Simulation summary

## triclinic Cu$_4$Ba$_2$Te$_4$O$_{11}$Cl$_4$ in P$\bar{1}$
r2SCAN shifted to the HSE06 gap results
computed blueshift of the absorption onset from the bandgap: 0.06 eV
direct optical absorption onset E$_{onset}$ at 10 μm⁻¹: 4.06 eV
direct optical absorption coefficient α at λ = 589 nm: 0.00 per μm
theoretical maximum power conversion efficiency of a 0.5 μm thick solar cell from direct absorption: 8.0 %